Q: What does r2SCAN meta-GGA give for BaLaO (P4/nmm)?
A: The largest atomic magnetic moment is 0.15 Bohr magnetons and the unsigned degree of spin polarisation at E_F is 0.00 %.